DFT results

Calculations on Pd19Pt2Au6O30 [Cmmm] with r2SCAN yield a total spin moment per formula unit of 0.00 μB.

With PBEsol+SOC, we obtain for FeNi₃ [P4/mmm] (remark: not the ground state) a total spin moment per formula unit of 0.31 μB.

Calculations on C15 NbCo₂ [Fd3̄m] with r2SCAN yield a total spin moment per formula unit of 3.34 μB.

Calculations on LuSbO₄ [I4₁/a] with r2SCAN yield a total spin moment per formula unit of 0.00 μB.

With r2SCAN+rVV10, we obtain for In2SiSe5 [C2221] a total spin moment per formula unit of 0.00 μB.

Calculations on Rb₂BaOsO₆ [R3̄] with HSE06 yield a total spin moment per formula unit of 0.00 μB.

Calculations on Pa₃N₄Se [P4/mmm] with r2SCAN yield a total spin moment per formula unit of 1.00 μB.

Calculations on LaCoPtSi₂ [P4/nmm] with r2SCAN+rVV10 (remark: another spin order may be lower) yield a total spin moment per formula unit of 0.65 μB.